Computed values

LaAu2Si2 (I4/mmm) by PBEsol + SOC => electron-phonon coupling parameter λep 0.33, partial λ of the lowest three phonon branches relative to λ_tot 31 %, superconducting Tc 0.00 K, superconducting critical temperature Tc (anisotropic calculation) 0.00 K, γ (with electron-phonon mass enhancement) 4.4 mJ/(K² mol of formula units), sum of the spin-up and spin-down DOS at the Fermi energy 0.28 per eV per atom